1. Y2Hf2Ni3 in R-3m, No. 166: PBEsol cell volume V (hexagonal axes, 21 atoms) 408.5 Å³
2. Fe2CoAs2P4 in P-1: r2SCAN cell volume V (18 atoms) 242.6 Å³
3. HfTiGe4 in F222: r2SCAN cell volume V (24 atoms) 402.5 Å³
4. InAl4 in I4/mmm: PBE cell volume V 187.0 Å³, number of atoms in the cell 10